Simulation summary

r2SCAN+rVV10 with HSE06 band edges gives Ca₃GeO (121)/GaAs (110) a band offset VBM(Ca₃GeO) − VBM(GaAs) of 0.987 eV and a band offset CBM(Ca₃GeO) − CBM(GaAs) of 0.291 eV.
r2SCAN+rVV10 with HSE06 band edges gives tetragonal HfO₂ (001)/TeO₃ (011̄2) a band offset VBM(HfO₂) − VBM(TeO₃) of 1.19 eV and a band offset CBM(HfO₂) − CBM(TeO₃) of 4.35 eV.
r2SCAN+rVV10 with HSE06 band edges predicts that NaBr (100)/monoclinic Ga₂O₃ (100) has a band offset VBM(NaBr) − VBM(Ga₂O₃) of 0.882 eV and a band offset CBM(NaBr) − CBM(Ga₂O₃) of 2.05 eV.
r2SCAN+rVV10 with HSE06 band edges gives R-3c Al2O3(01-12) on P63mc BeO(10-10) a band offset VBM(Al₂O₃) − VBM(BeO) of 0.232 eV and a band offset CBM(Al₂O₃) − CBM(BeO) of -1.17 eV.